Calculated properties

MnPrGeO5 (P-1) by r2SCAN+U → unit cell volume (16 atoms) 200.8 Å³
Sb2O3 (R32) by r²SCAN → unit cell volume (hexagonal axes, 15 atoms) 335.9 Å³
Ti6C (P-31m) by r²SCAN → unit cell volume 110.7 Å³, number of atoms in the cell 7, volume per atom 15.82 Å³
Si4H9Cl5 (P1) by r2SCAN+D4 → unit cell volume (Z = 1) 332.6 Å³, volume per atom 18.48 Å³
linnaeite (Co3S4) by PBE → unit cell volume (Z = 8) 803.6 Å³
Al2Gd5Sb6 (Pbam) by PBE+U → unit cell volume (Z = 2) 736.8 Å³
TaNb4 (I4/m) by BEEF-vdW → unit cell volume 182.3 Å³, number of atoms in the cell 10
Pd8Te (I4/mmm) by r²SCAN → unit cell volume (18 atoms) 280.3 Å³
B20 MnGe by SevenNet-l3i5 (machine-learned potential) → unit cell volume (8 atoms) 107.7 Å³
Al4In2P5As (P3m1) by PBEsol → unit cell volume 269.4 Å³, number of formula units Z 1
Heusler LiAg2In (Fm-3m) by PET-MAD-S 1.6 (machine-learned potential) → unit cell volume (Z = 4) 285.6 Å³
Cu2Ta (P6/mmm) by r²SCAN → unit cell volume (Z = 1) 40.44 Å³
GaCuTl2O3 (Cm) by HSE06+D3 → unit cell volume 233.0 Å³, number of formula units Z 2, volume per atom 16.64 Å³
Sn5C (Pmma) by r²SCAN → unit cell volume 1485 Å³, number of atoms in the cell 48
BiTiH (P4/nmm) by rev-vdW-DF2 → unit cell volume (Z = 2) 101.0 Å³
Cu2MgCaP2 (P-3m1) by r2SCAN+D4 → unit cell volume 98.85 Å³, number of formula units Z 1, volume per atom 16.47 Å³
AgPt2Zr (P4/mmm) by r2SCAN+SOC → unit cell volume (Z = 1) 68.78 Å³, volume per atom 17.19 Å³
Zn2SSe (Cm) by vdW-DF-C09 → unit cell volume 513.4 Å³, number of formula units Z 6
ZrHf2La4O12 (R-3) by MACE-MPA-0 (machine-learned potential) → unit cell volume (hexagonal axes, Z = 3) 792.3 Å³
Al4GaP5 (Cmc21) by r²SCAN → unit cell volume 820.4 Å³, number of atoms in the cell 40
U2Np3NbN6 (C2/m) by r²SCAN → unit cell volume (24 atoms) 334.3 Å³
rutile NiF2 by PBE → unit cell volume (Z = 2) 68.78 Å³, volume per atom 11.46 Å³
Be2MnF6 (C2) by PBE → unit cell volume (36 atoms) 627.1 Å³
Ti5Mn7 (P-3m1) by r²SCAN → unit cell volume (12 atoms) 172.1 Å³